Q: What does DFT-r2SCAN give for the (110) surface plane of WAs (tungsten arsenide) in I41md (5.9 Å slab)?
A: The calculated band gap is 0.00 eV.

Q: What does DFT-r2SCAN give for K5PoO6 in C2/m?
A: The nearest-neighbour bond length d(Po–O) is 2.06 Å and the nearest-neighbour bond length d(K–O) is 2.64 Å.

Task: estimate the DFT-PBEsol result for Ca6MoO8 in Fm-3m.
Answer: density of states within about 0.4 eV of the Fermi energy 0.256 states/eV per atom, spin polarization around the Fermi energy 96.89 % and largest atomic spin magnetic moment 1.145 Bohr magnetons

Q: What does r2SCAN+rVV10 give for amorphous hafnium yttrium aluminum oxynitride (Y/(Hf+Y+Al) = 0.28, Al/(Hf+Y+Al) = 0.21, N/(N+O) = 0.47) (remark: a learned potential made the glass)?
A: The volumetric mass density is 7.34 g/cm³.

Q: What does DFT-r2SCAN give for the Zn-In-Ga compound Zn6InGa2 in P4/mmm?
A: The orbital-resolved DOS at E_F for Zn 3d (eV⁻¹ per Zn atom) is 0.008, the orbital-resolved DOS at E_F for In 5s (eV⁻¹ per In atom) is 0.15, the orbital-resolved DOS at E_F for In 5p (eV⁻¹ per In atom) is 0.19, the orbital-resolved DOS at E_F for Ga 4s (eV⁻¹ per Ga atom) is 0.087 and the orbital-resolved DOS at E_F for Ga 4p (eV⁻¹ per Ga atom) is 0.33.

Task: estimate the PET-OMAD-S (machine-learned potential) result for SrGeNb2O8 in C2/m (-2% isotropic strain within the (001) plane) (remark: without LO-TO splitting).
Answer: highest phonon wavenumber at q = 0 (without LO–TO splitting) 896 1/cm

Q: What does DFT-r2SCAN give for the Mg-Rh-Al compound MgRhAl5 in P4/mmm?
A: The imaginary part of the dielectric constant due to interband transitions at 3 eV is 14 and the imaginary part of the dielectric constant due to interband transitions at 5 eV is 6.4.

Q: What does DFT-r2SCAN give for the La-Pd-Pt compound LaPd4Pt2 in I4/mmm?
A: The ω_p is 4.94 eV, the Fermi velocity v_F (rms) is 5.02 ×10⁵ m/s, the figure of merit ρ_0λ is 11.4 ×10⁻¹⁶ Ω m², the min. plasma freq. is 4.44 eV, the ω_p,max is 5.79 eV and the resistivity scaling figure of merit ρλ for the best axis is 8.68 ×10⁻¹⁶ Ω m².

Q: What does r2SCAN-L give for Ba3Y in P4/mmm (remark: doubtful)?
A: The average Fermi velocity is 2.224 10⁵ m/s.

Task: estimate the HSE06 + SOC result for the Zn0.375Mg0.625S0.4375Te0.5625/InAs interface, (110) orientation, at the in-plane lattice constant of InAs.
Answer: VBO (first layer − the second layer) -0.645 eV, calculated band gap of the first layer 2.171 eV and calculated band gap of the second layer 0.300 eV

Q: What does r2SCAN+rVV10 give for CsP (cesium phosphide) in P212121?
A: The electron effective mass along a is 0.34 m₀, the electron effective mass along c is 0.67 m₀ and the b-axis electron effective mass is 2.8 m₀.

Task: estimate the r2SCAN+U shifted to the HSE06 gap result for Li3MnRhO6 (lithium manganese rhodium oxide) in C2.
Answer: long-wavelength refractive index 2.77, ε_inf 7.69, real refractive index (589 nm) 1.87, zero-frequency electronic birefringence Δn(0) 0.542, birefringence Δn at 589 nm 0.587 and photon energy at which the direct absorption coefficient reaches 1 μm⁻¹ 1.50 eV